DFT results

## Pd₃Ge₄ (R3̄m)
DFT-r2SCAN results
energy above hull: 125 meV/atom
cohesive energy: 4.21 eV/atom
states at Fermi level: 0.36 per eV per atom
unenhanced Sommerfeld coefficient: 6.02 mJ/(mol K²)
density: 8.31 g/cm³

## Nb₂AlB₆ (P6/mmm)
DFT-r2SCAN results
energy above hull: 43 meV/atom
cohesive energy: 6.47 eV/atom
states at Fermi level: 0.28 per eV per atom
unenhanced Sommerfeld coefficient: 5.85 mJ/(mol K²)
density: 5.68 g/cm³

## NiAl₂B₂ (P4/mbm)
PBEsol+DMFT results
electronic heat capacity coefficient γ: 3.765 mJ/(mol K²)

## LaCo4Sn12 (Im-3)
DFT-r2SCAN results
energy above hull: 110 meV/atom
cohesive energy: 3.67 eV/atom
states at Fermi level: 0.49 per eV per atom
unenhanced Sommerfeld coefficient: 19.7 mJ/(mol K²)
density: 7.69 g/cm³
formation energy with spin-orbit coupling: -0.022 eV/atom

## TaFeGa (P6̄2m)
DFT-r2SCAN results
energy above hull: 121 meV/atom
cohesive energy: 5.29 eV/atom
states at Fermi level: 0.42 per eV per atom
unenhanced Sommerfeld coefficient: 3.00 mJ/(mol K²)
density: 11.93 g/cm³
formation energy with spin-orbit coupling: -0.138 eV/atom

## Ca5Rh2 (C2/c)
DFT-r2SCAN results
energy above hull: 0.0 meV/atom
cohesive energy: 3.38 eV/atom
states at Fermi level: 0.49 per eV per atom
unenhanced Sommerfeld coefficient: 8.05 mJ/(mol K²)
density: 3.43 g/cm³

## GeVO₄ (I4̄)
r2SCAN+U results
isochoric heat capacity (50 K): 22.8 J/(mol K)
isochoric heat capacity (100 K): 48.6 J/(mol K)
isochoric heat capacity (200 K): 84.6 J/(mol K)
isochoric heat capacity (298 K): 106.8 J/(mol K)
isochoric heat capacity (600 K): 134.4 J/(mol K)
isochoric heat capacity (1000 K): 143.4 J/(mol K)

## SnCu2SeS2 (C2/m)
PBEsol+DMFT results
electronic heat capacity coefficient γ: 8.166 mJ/(mol K²)

## Pd₁₂InGa₃ (P4/mmm)
DFT-r2SCAN results
energy above hull: 56 meV/atom
cohesive energy: 4.21 eV/atom
states at Fermi level: 0.78 per eV per atom
unenhanced Sommerfeld coefficient: 29.3 mJ/(mol K²)
density: 11.08 g/cm³

## Ba₃YFe₂O₈ (P3̄m1)
r2SCAN+U results
energy above hull: 84 meV/atom
states at Fermi level: 0.70 per eV per atom
unenhanced Sommerfeld coefficient: 23.1 mJ/(mol K²)
density: 5.32 g/cm³

## CoRuSi (Pnma)
DFT-r2SCAN results
energy above hull: 101 meV/atom
cohesive energy: 5.57 eV/atom
states at Fermi level: 0.44 per eV per atom
unenhanced Sommerfeld coefficient: 3.09 mJ/(mol K²)
density: 8.70 g/cm³

## CaYRh₄Sn₂ (P6̄m2)
DFT-r2SCAN results
energy above hull: 59 meV/atom
cohesive energy: 4.97 eV/atom
states at Fermi level: 0.61 per eV per atom
unenhanced Sommerfeld coefficient: 11.44 mJ/(mol K²)
density: 8.20 g/cm³
formation energy with spin-orbit coupling: -0.653 eV/atom

## Y₂Mn₂B₂C (C2/m)
DFT-r2SCAN results
energy above hull: 67 meV/atom
cohesive energy: 5.35 eV/atom
states at Fermi level: 0.44 per eV per atom
unenhanced Sommerfeld coefficient: 7.28 mJ/(mol K²)
density: 5.51 g/cm³

## Ti₆AgIn (Pm3̄)
PBEsol+DMFT results
electronic heat capacity coefficient γ: 28.224 mJ/(mol K²)

## Hf₃TaNi₂ (Fmm2)
PBEsol+DMFT results
electronic heat capacity coefficient γ: 10.668 mJ/(mol K²)

## cubic perovskite BaNbO3 (Pm-3m)
DFT-PBEsol results
mean linear thermal expansion coefficient at 300 K: 6.715 10⁻⁶/K
mean Grüneisen parameter at 300 K: 1.502
heat capacity at constant pressure at 300 K: 103.05 J/(mol K)
entropy at 298.15 K: 110.25 J/(mol K)

## Ca₃CdZnAs₂S₂ (R3m)
r2SCAN+rVV10, harmonic, at constant volume results
harmonic heat capacity at 298 K by r2SCAN: 211.5 J/(mol K)

## amorphous GeSiAsSe (atomic ratio Ge:Si:As:Se = 17:15:8:60)
r2SCAN+rVV10 results
remark: a learned potential made the glass
vibrational entropy at 300 K: 4.49 k_B per atom
zero-point energy: 33.3 meV/atom

## Mg₂Rh₅B₃ (P4/mbm)
DFT-r2SCAN results
energy above hull: 0.0 meV/atom
cohesive energy: 5.48 eV/atom
states at Fermi level: 0.26 per eV per atom
unenhanced Sommerfeld coefficient: 6.1 mJ/(mol K²)
density: 8.49 g/cm³

## KSH (potassium hydrogen sulfide) (P2₁/m)
DFT-r2SCAN results
isochoric heat capacity (50 K): 24.3 J/(mol K)
isochoric heat capacity (100 K): 42.6 J/(mol K)
isochoric heat capacity (200 K): 56.7 J/(mol K)
isochoric heat capacity (298 K): 61.5 J/(mol K)
isochoric heat capacity (600 K): 65.7 J/(mol K)
isochoric heat capacity (1000 K): 68.7 J/(mol K)
lab value: KSH (R-3m): heat capacity 75.3 J/(mol K) (298 K)

## La₂CoAg (P2₁/m), uniaxially strained by +1.5% along [010]
PBEsol+DMFT results
electronic heat capacity coefficient γ: 7.008 mJ/(mol K²)

## SrAu2InAl (P4/nmm)
DFT-r2SCAN results
energy above hull: 0.0 meV/atom
cohesive energy: 3.61 eV/atom
states at Fermi level: 0.43 per eV per atom
unenhanced Sommerfeld coefficient: 5.10 mJ/(mol K²)
density: 9.04 g/cm³
formation energy with spin-orbit coupling: -0.704 eV/atom

## Mg₅AlSn₄ (P4/mmm)
DFT-r2SCAN results
energy above hull: 148 meV/atom
cohesive energy: 2.57 eV/atom
states at Fermi level: 0.36 per eV per atom
unenhanced Sommerfeld coefficient: 8.6 mJ/(mol K²)
density: 4.59 g/cm³
formation energy with spin-orbit coupling: -0.046 eV/atom

## Ti₂MoSn (Cmcm)
PBEsol+DMFT results
electronic heat capacity coefficient γ: 4.196 mJ/(mol K²)

## LaIrSi₂ (R3̄m)
DFT-r2SCAN results
energy above hull: 28 meV/atom
cohesive energy: 6.08 eV/atom
states at Fermi level: 0.37 per eV per atom
unenhanced Sommerfeld coefficient: 3.48 mJ/(mol K²)
density: 8.30 g/cm³
formation energy with spin-orbit coupling: -0.983 eV/atom

## Al₅As₂PSe₃ (Pmm2)
DFT-r2SCAN results
vibrational entropy (50 K): 32 J/(mol K)
vibrational entropy (100 K): 97 J/(mol K)
vibrational entropy (200 K): 216 J/(mol K)
vibrational entropy (298 K): 306 J/(mol K)
vibrational entropy (600 K): 484 J/(mol K)
vibrational entropy (1000 K): 620 J/(mol K)

## Ba2NiSb2 (Ibam)
r2SCAN+rVV10 results
energy above hull: 121 meV/atom
cohesive energy: 3.86 eV/atom
states at Fermi level: 0.85 per eV per atom
unenhanced Sommerfeld coefficient: 10.05 mJ/(mol K²)
density: 5.72 g/cm³
formation energy with spin-orbit coupling: -0.873 eV/atom

## TaCo₂Al (Fm3̄m)
PBEsol+DMFT results
electronic heat capacity coefficient γ: 19.244 mJ/(mol K²)

## HgZnTe2 (P-4m2)
r2SCAN+rVV10 results
isochoric heat capacity (50 K): 51.6 J/(mol K)
isochoric heat capacity (100 K): 80.0 J/(mol K)
isochoric heat capacity (200 K): 94.0 J/(mol K)
isochoric heat capacity (298 K): 97.2 J/(mol K)
isochoric heat capacity (600 K): 99.2 J/(mol K)
isochoric heat capacity (1000 K): 99.6 J/(mol K)

## Co₄AlGe (Pmc2₁)
DFT-r2SCAN results
energy above hull: 121 meV/atom
cohesive energy: 4.49 eV/atom
states at Fermi level: 0.56 per eV per atom
unenhanced Sommerfeld coefficient: 7.92 mJ/(mol K²)
density: 8.08 g/cm³

## Sr2MgZn3 (Fmmm)
DFT-r2SCAN results
energy above hull: 58 meV/atom
cohesive energy: 1.77 eV/atom
states at Fermi level: 0.74 per eV per atom
unenhanced Sommerfeld coefficient: 10.50 mJ/(mol K²)
density: 4.04 g/cm³

## BaCu₂BiSb (P4/nmm)
r2SCAN+rVV10 results
energy above hull: 23 meV/atom
cohesive energy: 3.67 eV/atom
states at Fermi level: 0.31 per eV per atom
unenhanced Sommerfeld coefficient: 3.70 mJ/(mol K²)
density: 8.18 g/cm³
formation energy with spin-orbit coupling: -0.486 eV/atom